Task: estimate the PBEsol result for AgTiZr2 (space group P4/mmm, tetragonal) (on the lattice of Zr2TiCu) (remark: doubtful).
Answer: mean magnitude of the group velocity on the Fermi surface 2.996 10⁵ m/s

Task: estimate the r²SCAN result for AuCHf2 (space group Cmcm, orthorhombic).
Answer: volume-normalised absorption cross-section of a small spherical particle in water over 400–700 nm 16 μm²/μm³ and volume-normalised absorption cross-section of a small spherical particle in water over 700–1350 nm 6.8 μm²/μm³

Task: estimate the r²SCAN result for CrLa2N5Ta (space group P2_1, monoclinic).
Answer: Cr–N nearest-neighbor distance 1.75 Å, Ta–N nearest-neighbor distance 1.93 Å and La–N nearest-neighbor distance 2.53 Å

Task: estimate the r2SCAN+rVV10 shifted to the HSE06 gap result for AuBr8Te (space group P-1, triclinic).
Answer: computed optical absorption onset relative to Eg 0.02 eV, energy at which direct absorption first reaches 10 per micrometre 2.12 eV, linear absorption coefficient (direct transitions, 589 nm) 9.5 per μm and photovoltaic efficiency limit of a 0.5 μm film from direct optical transitions 25.8 %

In the lab, Bi6O7Cl3F (Pnma) shows a density of 8.27 g/cm³ (single crystal).
Q: What does r²SCAN give for Bi6O7Cl3F (space group Pnma)?
A: The distance to the convex hull is 0.0 meV atom⁻¹, the energy of cohesion is 3.76 eV/atom, the ρ_calc is 8.18 g cm⁻³ and the formation energy with SOC is -1.335 eV/atom.

Task: estimate the r²SCAN result for MgOSc4 (space group C2/c, monoclinic).
Answer: abs(CQ) for O 0.403 MHz and highest ν_NQR(O) 0.120 MHz

Q: What does r2SCAN+rVV10 give for rock-salt terbium arsenide (100) on a hexagonal sodium peroxide (10-10) substrate?
A: The minimum interfacial distance is 2.25 Å and the interface dipole is 2.62 eV.

Q: What does r2SCAN+rVV10 give for the (010) face of ordered PbSnSe0.5Te1.5 (space group C2/m, monoclinic) (8.9 Å film)?
A: The computed smallest valence-to-conduction band gap at the same k-point is 0.849 eV.

Q: What does r2SCAN+rVV10 give for cubic bismuth stannate (110) on a cubic ScPtSb(110) substrate?
A: The ideal work of separation is 1.41 J/m2, the minimum interfacial distance is 1.89 Å and the interface dipole is -0.08 eV.

Q: What does r2SCAN+rVV10 give for C6H4BO2Cl (space group C2/c, monoclinic)?
A: The bandgap pressure coefficient αP is -262 meV/GPa, the computed dE_g/d ln V is 2.88 eV, the computed direct band gap deformation potential ∂Eg,dir/∂ln V is 3.17 eV and the modulus of hydrostatic compression is 11.0 GPa.

Q: What does HSE06 give for the H_i defect in Te–O glass (33.3 at.% Te and 66.7 at.% O) (remark: this method failed its lab check; a learned potential made the glass)?
A: The SD of the (+1/0) level above EV over sites is 0.31 eV, the SD of the (0/-1) level above EV over sites is 0.35 eV and the SD of the (+1/-1) level above EV over sites is 0.10 eV.

Q: What does r2SCAN+SOC give for CB electrons in Be3F9RbZn (space group P-6c2, hexagonal)?
A: The S at carrier concentration 1e+18 cm⁻³ and T = 600 K is -520 uV/K, the S at carrier concentration 1e+19 cm⁻³ and T = 600 K is -324 uV/K and the S at carrier concentration 1e+20 cm⁻³ and T = 600 K is -145 uV/K.

Q: What does HSE06 give for AtBr4K (space group I4/mcm, tetragonal)?
A: The computed lowest direct bandgap is 2.82 eV, the bandgap calculated with spin–orbit coupling (SOC) is 2.61 eV and the computed smallest same-k valence-to-conduction gap with SOC is 2.61 eV.

Task: estimate the r2SCAN+U result for CrF2 (space group P21/c).
Answer: conduction-band density-of-states effective mass 3.3 mₑ, conduction band effective density of states Nc at 300 K 1.5e+20 cm⁻³, energy separation to the next conduction band of the same spin 0.55 eV, separation between Ec↑ and Ec↓ 0.65 eV, hole effective mass mp* 6.4 mₑ and m*_DOS,h 8.0 mₑ

Q: What does r2SCAN+rVV10 give for FrPmSe2 (space group R-3m, rhombohedral)?
A: The effective mass of conduction electrons within the a–b plane is 0.43 mₑ and the me*[001] is 0.58 mₑ.

Task: estimate the r2SCAN+SOC result for holes in Na3ScF6 (space group P21/c) (remark: The holes are so heavy that they may hop rather than move in bands, which the calculation assumes).
Answer: largest ratio of power factor to scattering time at 300 K 3.8 ×10¹⁰ W/(m K² s)